{"compound": "AlLa2Pd3Zn4", "space_group": "No. 115", "method": "r²SCAN", "unscreened Drude plasma frequency ħω_p [eV]": 4.30, "minimum Drude plasma frequency over polarization directions [eV]": 2.94, "lowest plasmon frequency [eV]": 12.35, "plasmonic quality factor −ε1/ε2 at 633 nm": 0.73, "αs (opaque sample) [%]": 33, "visible transmittance T_vis at a film thickness of 10 nm [%]": 33}
{"compound": "Au5Ca6Pd", "space_group": "No. 65", "method": "r²SCAN", "unscreened Drude plasma frequency ħω_p [eV]": 6.10, "lowest plasmon frequency [eV]": 10.72, "plasmonic quality factor −ε1/ε2 at 633 nm": 0.71, "αs (opaque sample) [%]": 32, "visible transmittance T_vis at a film thickness of 10 nm [%]": 44, "width of the hyperbolic region [eV]": 0.00}
{"compound": "Ta3Mo", "space_group": "Pmma", "method": "r²SCAN", "unscreened Drude plasma frequency ħω_p [eV]": 6.41, "minimum Drude plasma frequency over polarization directions [eV]": 5.03, "lowest plasmon frequency [eV]": 22.93, "plasmonic quality factor −ε1/ε2 at 633 nm": 0.14, "αs (opaque sample) [%]": 35, "visible transmittance T_vis at a film thickness of 10 nm [%]": 26}
{"compound": "Y5Ni3", "space_group": "P63/mcm", "method": "r²SCAN", "unscreened Drude plasma frequency ħω_p [eV]": 2.50, "minimum Drude plasma frequency over polarization directions [eV]": 2.10, "lowest plasmon frequency [eV]": 11.91, "plasmonic quality factor −ε1/ε2 at 633 nm": 0.08, "αs (opaque sample) [%]": 39, "visible transmittance T_vis at a film thickness of 10 nm [%]": 25}
{"compound": "Ir2LaNi3", "space_group": "No. 65", "method": "r²SCAN", "unscreened Drude plasma frequency ħω_p [eV]": 4.02, "minimum Drude plasma frequency over polarization directions [eV]": 3.58, "lowest plasmon frequency [eV]": 13.43, "plasmonic quality factor −ε1/ε2 at 633 nm": 0.30, "αs (opaque sample) [%]": 33, "visible transmittance T_vis at a film thickness of 10 nm [%]": 17}
{"compound": "Sc2Pd8Si", "space_group": "Immm", "method": "r²SCAN", "unscreened Drude plasma frequency ħω_p [eV]": 3.81, "minimum Drude plasma frequency over polarization directions [eV]": 3.31, "αs (opaque sample) [%]": 44, "visible transmittance T_vis at a film thickness of 10 nm [%]": 21, "width of the hyperbolic region [eV]": 0.00, "average imaginary part of the interband relative permittivity (800–2500 nm)": 29}
{"compound": "La3Mg2Zn", "space_group": "No. 65", "method": "r²SCAN", "unscreened Drude plasma frequency ħω_p [eV]": 3.21, "minimum Drude plasma frequency over polarization directions [eV]": 3.02, "lowest plasmon frequency [eV]": 10.89, "plasmonic quality factor −ε1/ε2 at 633 nm": 0.35, "αs (opaque sample) [%]": 38, "visible transmittance T_vis at a film thickness of 10 nm [%]": 24}
{"compound": "AgLaPt", "space_group": "No. 62", "method": "r²SCAN", "unscreened Drude plasma frequency ħω_p [eV]": 3.29, "minimum Drude plasma frequency over polarization directions [eV]": 2.84, "lowest plasmon frequency [eV]": 11.33, "plasmonic quality factor −ε1/ε2 at 633 nm": 0.07, "αs (opaque sample) [%]": 46, "visible transmittance T_vis at a film thickness of 10 nm [%]": 38}
{"compound": "LaAu11Ga", "space_group": "C2/m", "method": "r²SCAN", "unscreened Drude plasma frequency ħω_p [eV]": 4.44, "minimum Drude plasma frequency over polarization directions [eV]": 3.79, "plasmonic quality factor −ε1/ε2 at 633 nm": 0.66, "αs (opaque sample) [%]": 33, "visible transmittance T_vis at a film thickness of 10 nm [%]": 32, "width of the hyperbolic region [eV]": 0.00}
{"compound": "FeGe2Zr6", "space_group": "No. 189", "method": "r²SCAN", "unscreened Drude plasma frequency ħω_p [eV]": 2.73, "minimum Drude plasma frequency over polarization directions [eV]": 2.18, "lowest plasmon frequency [eV]": 17.13, "plasmonic quality factor −ε1/ε2 at 633 nm": 0.01, "αs (opaque sample) [%]": 43, "visible transmittance T_vis at a film thickness of 10 nm [%]": 24}
{"compound": "CNbPV", "space_group": "No. 186", "method": "r²SCAN", "unscreened Drude plasma frequency ħω_p [eV]": 4.27, "minimum Drude plasma frequency over polarization directions [eV]": 4.13, "lowest plasmon frequency [eV]": 22.11, "αs (opaque sample) [%]": 44, "visible transmittance T_vis at a film thickness of 10 nm [%]": 24, "width of the hyperbolic region [eV]": 0.00}
{"compound": "AuCa4Sn3", "space_group": "No. 123", "method": "r²SCAN", "unscreened Drude plasma frequency ħω_p [eV]": 5.56, "minimum Drude plasma frequency over polarization directions [eV]": 2.31, "lowest plasmon frequency [eV]": 11.85, "plasmonic quality factor −ε1/ε2 at 633 nm": 0.67, "αs (opaque sample) [%]": 33, "visible transmittance T_vis at a film thickness of 10 nm [%]": 42}
{"compound": "Cu7Ag", "space_group": "Cmmm", "method": "r²SCAN", "unscreened Drude plasma frequency ħω_p [eV]": 8.86, "minimum Drude plasma frequency over polarization directions [eV]": 8.75, "plasmonic quality factor −ε1/ε2 at 633 nm": 1.4, "αs (opaque sample) [%]": 18, "visible transmittance T_vis at a film thickness of 10 nm [%]": 41, "average imaginary part of the interband relative permittivity (800–2500 nm)": 1.5}
{"compound": "Sc4Co2CuZn", "space_group": "R-3m", "method": "r²SCAN", "unscreened Drude plasma frequency ħω_p [eV]": 4.58, "minimum Drude plasma frequency over polarization directions [eV]": 4.41, "lowest plasmon frequency [eV]": 13.56, "plasmonic quality factor −ε1/ε2 at 633 nm": 0.05, "αs (opaque sample) [%]": 45, "visible transmittance T_vis at a film thickness of 10 nm [%]": 34}
{"compound": "In3Mg3Zr2", "space_group": "No. 47", "method": "r²SCAN", "unscreened Drude plasma frequency ħω_p [eV]": 4.26, "minimum Drude plasma frequency over polarization directions [eV]": 4.10, "lowest plasmon frequency [eV]": 13.16, "αs (opaque sample) [%]": 48, "visible transmittance T_vis at a film thickness of 10 nm [%]": 23, "width of the hyperbolic region [eV]": 0.00}
{"compound": "Nb3AlC2", "space_group": "P63/mmc", "method": "r²SCAN", "unscreened Drude plasma frequency ħω_p [eV]": 2.45, "minimum Drude plasma frequency over polarization directions [eV]": 1.94, "lowest plasmon frequency [eV]": 21.89, "αs (opaque sample) [%]": 44, "visible transmittance T_vis at a film thickness of 10 nm [%]": 17, "width of the hyperbolic region [eV]": 0.00}
{"compound": "Mg2RhSc3", "space_group": "No. 65", "method": "r²SCAN", "unscreened Drude plasma frequency ħω_p [eV]": 2.64, "minimum Drude plasma frequency over polarization directions [eV]": 2.30, "lowest plasmon frequency [eV]": 12.43, "plasmonic quality factor −ε1/ε2 at 633 nm": 0.35, "αs (opaque sample) [%]": 42, "visible transmittance T_vis at a film thickness of 10 nm [%]": 32}
{"compound": "LaNi2Ge3", "space_group": "I4/mmm", "method": "r²SCAN", "unscreened Drude plasma frequency ħω_p [eV]": 3.98, "minimum Drude plasma frequency over polarization directions [eV]": 2.55, "lowest plasmon frequency [eV]": 15.24, "plasmonic quality factor −ε1/ε2 at 633 nm": 0.01, "αs (opaque sample) [%]": 44, "visible transmittance T_vis at a film thickness of 10 nm [%]": 33}
{"compound": "CoZr2", "space_group": "No. 71", "method": "r²SCAN", "unscreened Drude plasma frequency ħω_p [eV]": 3.73, "minimum Drude plasma frequency over polarization directions [eV]": 2.36, "lowest plasmon frequency [eV]": 16.18, "αs (opaque sample) [%]": 41, "visible transmittance T_vis at a film thickness of 10 nm [%]": 18, "width of the hyperbolic region [eV]": 0.00}
{"compound": "Sr3Rh2Zn9", "space_group": "Immm", "method": "r²SCAN", "unscreened Drude plasma frequency ħω_p [eV]": 3.70, "minimum Drude plasma frequency over polarization directions [eV]": 2.88, "lowest plasmon frequency [eV]": 11.80, "plasmonic quality factor −ε1/ε2 at 633 nm": 0.64, "αs (opaque sample) [%]": 34, "visible transmittance T_vis at a film thickness of 10 nm [%]": 33}
{"compound": "RuSc2Zn", "space_group": "No. 123", "method": "r²SCAN", "unscreened Drude plasma frequency ħω_p [eV]": 5.30, "minimum Drude plasma frequency over polarization directions [eV]": 4.98, "lowest plasmon frequency [eV]": 13.18, "αs (opaque sample) [%]": 45, "visible transmittance T_vis at a film thickness of 10 nm [%]": 27, "width of the hyperbolic region [eV]": 0.00}
{"compound": "Al2Ca3Ge4", "space_group": "No. 12", "method": "r²SCAN", "unscreened Drude plasma frequency ħω_p [eV]": 3.20, "minimum Drude plasma frequency over polarization directions [eV]": 2.34, "lowest plasmon frequency [eV]": 13.93, "αs (opaque sample) [%]": 57, "visible transmittance T_vis at a film thickness of 10 nm [%]": 31, "width of the hyperbolic region [eV]": 0.00}
{"compound": "LaYIr4Si4", "space_group": "P4/mmm", "method": "r²SCAN", "unscreened Drude plasma frequency ħω_p [eV]": 3.95, "minimum Drude plasma frequency over polarization directions [eV]": 3.50, "lowest plasmon frequency [eV]": 16.57, "αs (opaque sample) [%]": 49, "visible transmittance T_vis at a film thickness of 10 nm [%]": 32, "width of the hyperbolic region [eV]": 0.00}
{"compound": "Al5CuY6", "space_group": "No. 65", "method": "r²SCAN", "unscreened Drude plasma frequency ħω_p [eV]": 2.97, "minimum Drude plasma frequency over polarization directions [eV]": 2.81, "lowest plasmon frequency [eV]": 13.41, "αs (opaque sample) [%]": 45, "visible transmittance T_vis at a film thickness of 10 nm [%]": 19, "width of the hyperbolic region [eV]": 0.00}
{"compound": "Al2TaV", "space_group": "No. 139", "method": "r²SCAN", "unscreened Drude plasma frequency ħω_p [eV]": 4.95, "minimum Drude plasma frequency over polarization directions [eV]": 4.33, "lowest plasmon frequency [eV]": 17.30, "plasmonic quality factor −ε1/ε2 at 633 nm": 0.37, "αs (opaque sample) [%]": 37, "visible transmittance T_vis at a film thickness of 10 nm [%]": 28}
{"compound": "PdZn2", "space_group": "No. 63", "method": "r²SCAN", "unscreened Drude plasma frequency ħω_p [eV]": 7.05, "minimum Drude plasma frequency over polarization directions [eV]": 6.00, "lowest plasmon frequency [eV]": 13.81, "plasmonic quality factor −ε1/ε2 at 633 nm": 1.3, "αs (opaque sample) [%]": 28, "visible transmittance T_vis at a film thickness of 10 nm [%]": 42}
{"compound": "BiSb3Te2Y6", "space_group": "No. 12", "method": "r²SCAN+rVV10", "unscreened Drude plasma frequency ħω_p [eV]": 3.86, "minimum Drude plasma frequency over polarization directions [eV]": 3.75, "lowest plasmon frequency [eV]": 1.05, "width of the transparency window above the plasmon [eV]": 0.00, "αs (opaque sample) [%]": 62, "visible transmittance T_vis at a film thickness of 10 nm [%]": 43}
{"compound": "palladium(II) selenide", "space_group": "No. 160", "method": "r²SCAN", "unscreened Drude plasma frequency ħω_p [eV]": 3.56, "minimum Drude plasma frequency over polarization directions [eV]": 2.16, "lowest plasmon frequency [eV]": 3.89, "width of the transparency window above the plasmon [eV]": 0.00, "plasmonic quality factor −ε1/ε2 at 633 nm": 0.30, "αs (opaque sample) [%]": 40}
{"compound": "CuGa5", "space_group": "No. 11", "method": "r²SCAN", "unscreened Drude plasma frequency ħω_p [eV]": 6.46, "minimum Drude plasma frequency over polarization directions [eV]": 5.41, "lowest plasmon frequency [eV]": 14.04, "plasmonic quality factor −ε1/ε2 at 633 nm": 0.38, "αs (opaque sample) [%]": 24, "visible transmittance T_vis at a film thickness of 10 nm [%]": 10}
{"compound": "Ag6BaIn12", "space_group": "No. 166", "method": "r²SCAN", "unscreened Drude plasma frequency ħω_p [eV]": 4.90, "minimum Drude plasma frequency over polarization directions [eV]": 4.11, "lowest plasmon frequency [eV]": 10.05, "plasmonic quality factor −ε1/ε2 at 633 nm": 1.7, "αs (opaque sample) [%]": 18, "visible transmittance T_vis at a film thickness of 10 nm [%]": 21}
{"compound": "AlCa2Rh", "space_group": "No. 160", "method": "r²SCAN+rVV10", "unscreened Drude plasma frequency ħω_p [eV]": 4.40, "minimum Drude plasma frequency over polarization directions [eV]": 4.13, "lowest plasmon frequency [eV]": 8.47, "plasmonic quality factor −ε1/ε2 at 633 nm": 0.58, "αs (opaque sample) [%]": 37, "visible transmittance T_vis at a film thickness of 10 nm [%]": 42}
{"compound": "Zr2AuGa2", "space_group": "C2/m", "method": "r²SCAN", "unscreened Drude plasma frequency ħω_p [eV]": 3.20, "minimum Drude plasma frequency over polarization directions [eV]": 2.86, "lowest plasmon frequency [eV]": 14.88, "αs (opaque sample) [%]": 46, "visible transmittance T_vis at a film thickness of 10 nm [%]": 29, "width of the hyperbolic region [eV]": 0.00}